DFT results

[r2SCAN+rVV10] Zr0.47Hf0.29Y0.19Ti0.05O1.91 glass (remark: a learned potential made the glass; this method failed its lab check; its conductivities tend to be low): κ_AF(300 K) = 0.947 W/m-K, thermal diffusivity (300 K) = 0.373 mm²/s
[r²SCAN] chalcopyrite-type BeSiP2, at 600 kelvin: lattice contribution to the thermal conductivity = 51 W/m-K, κ_L (isotopically pure) = 52 W/m-K, polycrystalline lattice thermal conductivity (100 nm grain size) = 19 W/m-K, lattice thermal diffusivity = 22 mm²/s, volumetric heat capacity at constant volume = 2.29 MJ/(m³ K), heat-capacity-weighted anharmonic linewidth-to-frequency ratio in percent = 0.67
[r²SCAN] CuSeO4 (space group Pnma): magnetization M = 0.00 Bohr magnetons per atom
[r2SCAN+U] tetragonal Mg1 O9 V4 (space group P4/n), neutral vanadium vacancy (Vac_V): ΔM_tot per vacancy = 3 μ_B